Calculated properties

Crystal & Symmetry & Method & Result \\
\hline
Ca2SnGeSe4 & P2/m & SevenNet-l3i5 (machine-learned potential) & cell volume 213.6 Å³; number of formula units Z 1 \\
Li4RhH4 & I4/m & r2SCAN+rVV10 & volume of the conventional unit cell 157.3 Å³; number of atoms in the cell 18 \\